Calculated properties

BeHgGe2As4 (I-42m) / r²SCAN / cell volume (Z = 2) 357.4 Å³ / volume per atom 22.34 Å³
rutile PbO₂ / HSEsol / cell volume 81.12 Å³ / number of formula units Z 2